Calculated properties

formula, space group, functional, result
FeNiAs, P4/nmm, DFT (r2SCAN), nearest neighbours (Ni–As) 2.38 Å; nearest neighbours (Fe–Fe) 2.52 Å
Ni2In-type CaH2, P63/mmc, DFT (r2SCAN), nearest neighbours (Ca–H) 2.19 Å
Th₂CN₄, "I4/mmm, no. 139", DFT (r2SCAN), nearest neighbours (C–N) 1.24 Å; nearest neighbours (Th–N) 2.30 Å
Bi₂AgBa, "P4/nmm, no. 129", r2SCAN+rVV10, nearest neighbours (Ag–Bi) 2.89 Å; nearest neighbours (Bi–Bi) 3.36 Å; nearest neighbours (Ba–Bi) 3.56 Å
BiMg₄SbN, "Cmcm, no. 63", DFT (r2SCAN), nearest neighbours (Mg–N) 2.13 Å; nearest neighbours (Mg–Bi) 2.96 Å; nearest neighbours (Mg–Sb) 2.98 Å
AgAu7Al2, I4/mmm, DFT (r2SCAN), nearest neighbours (Au–Al) 2.58 Å; nearest neighbours (Ag–Au) 2.92 Å; nearest neighbours (Au–Au) 2.92 Å
PdNbTi, "P-3m1, no. 164", DFT (r2SCAN), nearest neighbours (Ti–Pd) 2.68 Å; nearest neighbours (Ti–Nb) 2.71 Å
La6Ge2AsS3, C2/m, r2SCAN+rVV10, nearest neighbours (La–Ge) 3.00 Å; nearest neighbours (La–S) 3.03 Å; nearest neighbours (La–As) 3.04 Å
Au6SnSb2, Fdd2, DFT (r2SCAN), nearest neighbours (Au–Sb) 2.71 Å; nearest neighbours (Au–Sn) 2.74 Å; nearest neighbours (Au–Au) 2.76 Å
Ir₈Fe₃, "C2/m, no. 12", DFT (r2SCAN), nearest neighbours (Fe–Ir) 2.66 Å; nearest neighbours (Ir–Ir) 2.67 Å
Zn₂Rh₃W, "P4/mmm, no. 123", DFT (r2SCAN), nearest neighbours (Rh–Zn) 2.57 Å; nearest neighbours (W–Rh) 2.70 Å
Y4Ir13Si9, Pmmn, DFT (r2SCAN), nearest neighbours (Ir–Si) 2.35 Å; nearest neighbours (Y–Ir) 3.00 Å; nearest neighbours (Y–Si) 3.04 Å
C10H6O4, P21/c, r2SCAN+rVV10, nearest neighbours (C–H) 1.08 Å; nearest neighbours (C–O) 1.23 Å; nearest neighbours (C–C) 1.35 Å
LiMnVF6, P321, r2SCAN+U, nearest neighbours (V–F) 1.93 Å; nearest neighbours (Li–F) 1.99 Å; nearest neighbours (Mn–F) 2.09 Å
InRb₃Sb₂, "Ibam, no. 72", r2SCAN+rVV10, nearest neighbours (In–Sb) 2.92 Å; nearest neighbours (Rb–Sb) 3.62 Å
InSc₆S₃, "P2₁/m, no. 11", DFT (r2SCAN), nearest neighbours (Sc–S) 2.49 Å; nearest neighbours (Sc–In) 2.97 Å
Ni₇As₂Te, "I4/mmm, no. 139", DFT (r2SCAN), nearest neighbours (Ni–As) 2.32 Å; nearest neighbours (Ni–Ni) 2.61 Å; nearest neighbours (Ni–Te) 2.61 Å
SrAlPuO6, P-31c, DFT (r2SCAN), nearest neighbours (Al–O) 1.92 Å; nearest neighbours (Pu–O) 2.00 Å; nearest neighbours (Sr–O) 2.52 Å
AlAu₅Pd₂, "Pbam, no. 55", DFT (r2SCAN), nearest neighbours (Pd–Al) 2.62 Å; nearest neighbours (Au–Al) 2.72 Å; nearest neighbours (Pd–Au) 2.77 Å; nearest neighbours (Au–Au) 2.80 Å
BiCaRb, "P4/nmm, no. 129", r2SCAN+rVV10, nearest neighbours (Ca–Bi) 3.21 Å; nearest neighbours (Rb–Bi) 3.74 Å
AlTa₁₄, "P4₂/mnm, no. 136", DFT (r2SCAN), nearest neighbours (Ta–Ta) 2.61 Å; nearest neighbours (Ta–Al) 2.72 Å
K2NaRhF6, Fm-3m, DFT (r2SCAN), nearest neighbours (Rh–F) 1.98 Å; nearest neighbours (Na–F) 2.19 Å; nearest neighbours (K–F) 2.95 Å
VMn₃Br₈, "R-3m, no. 166", r2SCAN+U+rVV10, nearest neighbours (V–Br) 2.66 Å; nearest neighbours (Mn–Br) 2.69 Å
Nb₂Ta₄Ti₅, "P-1, no. 2", DFT (r2SCAN), nearest neighbours (Ti–Nb) 2.79 Å; nearest neighbours (Ti–Ti) 2.80 Å; nearest neighbours (Ta–Nb) 2.81 Å; nearest neighbours (Ta–Ta) 2.81 Å